In3Se2S2 [C2/m] / G0W0@r2SCAN / reduction in band dispersion at EF by G₀W₀ corrections to r²SCAN -4 % / width of the occupied bands in r²SCAN-based single-shot GW 7.81 eV / Z(EF) from r2SCAN-based G0W0 0.703